{"formula": "Al(111) bonded to corundum-structured Al2O3(11−20)", "xc": "r2SCAN+rVV10", "vertical distance across the interface [angstrom]": 1.79}
{"formula": "W(110) on GaN(11−20) (wurtzite structure)", "xc": "r2SCAN+rVV10", "vertical distance across the interface [angstrom]": 1.96}
{"formula": "TiN(001) bonded to La2SiO5(−101)", "xc": "r2SCAN+rVV10", "vertical distance across the interface [angstrom]": 2.04}
{"formula": "Fe(110) bonded to rutile-structured GeO2(100)", "xc": "r2SCAN+rVV10", "vertical distance across the interface [angstrom]": 0.999}
{"formula": "Ag(111) bonded to CaWO4(001)", "xc": "r2SCAN+rVV10", "vertical distance across the interface [angstrom]": 2.52}
{"formula": "Co(0001) bonded to quartz-structured SiO2(0001)", "xc": "r2SCAN+rVV10", "vertical distance across the interface [angstrom]": 3.25}
{"formula": "Rh(111) bonded to ZnF2(100)", "xc": "r2SCAN+rVV10", "vertical distance across the interface [angstrom]": 2.02}
{"formula": "Ru(0001) bonded to polar orthorhombic hafnia-structured ZrO2(210)", "xc": "r2SCAN+rVV10", "vertical distance across the interface [angstrom]": 1.80}
{"formula": "Cr(110) bonded to LiYF4(112)", "xc": "r2SCAN+rVV10", "vertical distance across the interface [angstrom]": 1.80}
{"formula": "La(001) bonded to YSi(010)", "xc": "r2SCAN+rVV10", "vertical distance across the interface [angstrom]": 2.63}
{"formula": "Pt(111) bonded to AlF3(11−20)", "xc": "r2SCAN+rVV10", "vertical distance across the interface [angstrom]": 2.79}